Computed values

* Ta4Nb2Mo [Cmmm]: r2SCAN+SOC unit cell volume 253.4 Å³, number of atoms in the cell 14
* Ac2BrIO8Y4 [I4/mmm]: DFT-r2SCAN unit cell volume 624.3 Å³, number of atoms in the cell 32
* AlHfIr [Cmcm]: DFT-r2SCAN unit cell volume 203.9 Å³, number of formula units Z 4
* Cu3Pt [C2/m]: PET-MAD-S 1.6 (machine-learned potential) unit cell volume (Z = 2) 100.5 Å³
* Al2As2GaNaSe2 [P-4m2]: DFT-r2SCAN unit cell volume 198.3 Å³, number of formula units Z 1
* AlBGaP3 [Cm]: DFT-r2SCAN unit cell volume (Z = 2) 206.5 Å³
* Ge3O8Sn [Immm]: DFT-PBEsol unit cell volume 243.2 Å³, number of formula units Z 2
* Ba3KO10Sn2Ta [I4mm]: DFT-r2SCAN unit cell volume 498.8 Å³, number of formula units Z 2, volume per atom 14.67 Å³
* AsNb2P [Cm]: DFT-PBEsol unit cell volume (24 atoms) 392.0 Å³
* CdHg4ZnS6 [Cm]: DFT-PBEsol unit cell volume 578.0 Å³, number of formula units Z 2
* OSc2Zr [Cmmm]: r2SCAN+D3(BJ)-ATM unit cell volume (8 atoms) 139.2 Å³
* HgNaSb [P63mc]: DFT-r2SCAN unit cell volume 157.0 Å³, number of atoms in the cell 6
* CaCs2Po4Sn [I-42m]: r2SCAN+rVV10 unit cell volume (Z = 2) 683.4 Å³, volume per atom 42.71 Å³
* In [I4/mmm]: DFT-r2SCAN unit cell volume (2 atoms) 52.61 Å³
* S2Se2SnZr [Pm]: PBE+D3(BJ) unit cell volume 144.2 Å³, number of atoms in the cell 6
* BHo2Rh6 [Fm-3m]: DFT-r2SCAN unit cell volume (36 atoms) 537.1 Å³